When monoclinic Ag₂Te₃Ti (C2/m) is calculated with r²SCAN+rVV10, the bulk over shear modulus is 2.33, the longitudinal sound speed is 3.13 km/s, the transverse sound speed is 1.64 km/s, the mean sound speed is 1.83 km/s, the Debye temperature is 184 K and the minimum lattice thermal conductivity is 0.40 W/(m K).
When orthorhombic NbNi₂Rh (Pmmn) is calculated with r2SCAN meta-GGA (remark: metallic, and in good metals electrons carry most of the heat), the bulk over shear modulus is 2.56, the longitudinal sound speed is 6.05 km/s, the transverse sound speed is 3.07 km/s, the mean sound speed is 3.44 km/s, the Debye temperature is 437 K and the minimum lattice thermal conductivity is 1.2 W/(m K).
We ran r2SCAN meta-GGA on hexagonal Cu₅Ga (P-62m) (remark: metallic, and in good metals electrons carry most of the heat) and found that its bulk over shear modulus is 3.08, its longitudinal sound speed is 4.96 km/s, its transverse sound speed is 2.36 km/s, its mean sound speed is 2.66 km/s, its Debye temperature is 347 K and its minimum lattice thermal conductivity is 1.0 W/(m K).
We ran r²SCAN+U on åkermanite-type CoO₇Si₂Sr₂ and found that its bulk over shear modulus is 2.24, its longitudinal sound speed is 6.19 km/s, its transverse sound speed is 3.28 km/s, its mean sound speed is 3.66 km/s, its Debye temperature is 453 K and its minimum lattice thermal conductivity is 1.2 W/(m K).
When orthorhombic AuLaSSe₂Sr (Cmcm) is calculated with r²SCAN+rVV10, the bulk over shear modulus is 2.09, the longitudinal sound speed is 3.68 km/s, the transverse sound speed is 1.99 km/s, the mean sound speed is 2.22 km/s, the Debye temperature is 224 K and the minimum lattice thermal conductivity is 0.49 W/(m K).
When hexagonal calcium manganese oxide (CaMnO₃) (P6₃22) is calculated with r²SCAN+U, the bulk over shear modulus is 1.97, the longitudinal sound speed is 7.18 km/s, the transverse sound speed is 3.95 km/s, the mean sound speed is 4.40 km/s, the Debye temperature is 563 K and the minimum lattice thermal conductivity is 1.5 W/(m K). As measured, CaMnO3 (Pnma) has a Debye temperature of 648 K (200 K, calorimetric, heat capacity fit).
When tetragonal NbSnZr (I4/mmm) is calculated with r2SCAN meta-GGA (remark: metallic, and in good metals electrons carry most of the heat), the bulk over shear modulus is 2.81, the longitudinal sound speed is 4.94 km/s, the transverse sound speed is 2.43 km/s, the mean sound speed is 2.73 km/s, the Debye temperature is 293 K and the minimum lattice thermal conductivity is 0.71 W/(m K).
When sulphotsumoite (Bi₃STe₂) is calculated with r²SCAN+rVV10, the bulk over shear modulus is 1.76, the longitudinal sound speed is 2.71 km/s, the transverse sound speed is 1.54 km/s, the mean sound speed is 1.71 km/s, the Debye temperature is 160 K and the minimum lattice thermal conductivity is 0.32 W/(m K).
We ran r2SCAN meta-GGA on monoclinic La₃Mg₇Sn₄ (C2/m) (remark: metallic, and in good metals electrons carry most of the heat) and found that its bulk over shear modulus is 1.49, its longitudinal sound speed is 4.49 km/s, its transverse sound speed is 2.67 km/s, its mean sound speed is 2.96 km/s, its Debye temperature is 297 K and its minimum lattice thermal conductivity is 0.62 W/(m K).
When trigonal BaO₈SnV₂ (P-3) is calculated with r2SCAN meta-GGA, the bulk over shear modulus is 1.02, the longitudinal sound speed is 3.96 km/s, the transverse sound speed is 2.58 km/s, the mean sound speed is 2.83 km/s, the Debye temperature is 338 K and the minimum lattice thermal conductivity is 0.82 W/(m K).
When monoclinic Cu₂Ni₄Y₃ (C2/m) is calculated with r2SCAN meta-GGA (remark: metallic, and in good metals electrons carry most of the heat), the bulk over shear modulus is 3.08, the longitudinal sound speed is 4.73 km/s, the transverse sound speed is 2.25 km/s, the mean sound speed is 2.53 km/s, the Debye temperature is 293 K and the minimum lattice thermal conductivity is 0.78 W/(m K).
We ran r2SCAN meta-GGA on tetragonal Ga₃Mn (P4₂/mnm) and found that its bulk over shear modulus is 1.40, its longitudinal sound speed is 4.89 km/s, its transverse sound speed is 2.96 km/s, its mean sound speed is 3.27 km/s, its Debye temperature is 382 K and its minimum lattice thermal conductivity is 0.92 W/(m K).
We ran r2SCAN meta-GGA on triclinic MoN₂Na₄O₂ (P-1) and found that its bulk over shear modulus is 1.98, its longitudinal sound speed is 5.41 km/s, its transverse sound speed is 2.97 km/s, its mean sound speed is 3.31 km/s, its Debye temperature is 401 K and its minimum lattice thermal conductivity is 1.0 W/(m K).
We ran r²SCAN+rVV10 on tetragonal Ag₂BaS₂ (I4₁/amd) and found that its bulk over shear modulus is 2.90, its longitudinal sound speed is 3.38 km/s, its transverse sound speed is 1.64 km/s, its mean sound speed is 1.85 km/s, its Debye temperature is 185 K and its minimum lattice thermal conductivity is 0.42 W/(m K).
We ran r2SCAN meta-GGA on cubic BiCu₇O₁₂ (Im-3) and found that its bulk over shear modulus is 2.18, its longitudinal sound speed is 6.72 km/s, its transverse sound speed is 3.58 km/s, its mean sound speed is 4.00 km/s, its Debye temperature is 560 K and its minimum lattice thermal conductivity is 1.7 W/(m K).
When rhombohedral LaOF (R-3m) is calculated with r2SCAN meta-GGA, the bulk over shear modulus is 2.22, the longitudinal sound speed is 5.62 km/s, the transverse sound speed is 2.98 km/s, the mean sound speed is 3.33 km/s, the Debye temperature is 394 K and the minimum lattice thermal conductivity is 1.0 W/(m K).